Computed values

Ca6ThTe8 (Fm-3m, #225) | r²SCAN+rVV10 | volume: 34 Å³ per atom
Hg2Ga2I7 (P1, #1) | r²SCAN+rVV10 | theoretical band-gap energy: 0.0 eV
Ir3PtNi2 (P3m1, #156) | PET-OMat-S (machine-learned potential) | formation enthalpy: 0.1 eV per atom
Sc2CBr2 (P-3m1, #164) | r²SCAN | incompressibility: 34 GPa
kesterite-type Cu2ZnSnS4, Zn vacancy (V_Zn) | r²SCAN with HSE06 band edges (remark: further charges may be stable) | ε(-/0) − Ev: 0.11 eV | Ec − ε(-/0): 1.20 eV | ε(2-/-) − Ev: 0.36 eV | Ec − ε(2-/-): 0.94 eV
(010) Sc2Pt3Si2 surface (Pbam, #55) | r²SCAN | specific surface energy: 1.9 J/m2
Y2Cr2C3 (C2/m, #12) | r²SCAN | Y-site Vzz: -8.17 ×10²¹ V/m² | ηQ(Y): 0.61 | Cr-site Vzz: 1.19 ×10²¹ V/m² | ηQ(Cr): 0.25 | magnitude of CQ(Cr): 4.31 MHz | highest ν_NQR(Cr): 2.18 MHz
Ag2InBSe4 (I-4, #82) | r²SCAN with spin–orbit coupling | valence-band spin splitting: 18 meV | spin-splitting energy ΔE (CB): 0.00 meV